Formula; Symmetry; System; experimental value; Method; Effective mass of electrons [m₀]
InAgSe2O8; C2/m; -; -; r2SCAN; 0.41
BiK3O4; P-1; -; -; r2SCAN; 0.69
Sc2Ba2O5; C2/m; -; -; r2SCAN; 0.95
CdMgO2; R3m; -; -; r2SCAN; 0.24
GeHfO3; R3m; -; -; r2SCAN; 0.64
BiNa3S4; I-43m; -; -; r2SCAN-L; 0.67
Ho3InS6; Pnnm; -; -; r2SCAN; 0.55
Nb2O5; P-1; pressure: 4 GPa; Nb2O5 (phase not stated) at ambient pressure: electron mass = 3 m_e (density-of-states); AK13; 1.23
zinc blende BeS; F-43m; ε_biax = +1% in the (001) plane; -; PBEsol+D3(BJ); 0.36
La4Au2O9; Pbcn; -; -; r2SCAN; 2.70
LiZrCoGe; F-43m; -; -; r2SCAN; 2.10
GaLiSi2O6 clinopyroxene; C2/c; -; -; r2SCAN; 0.47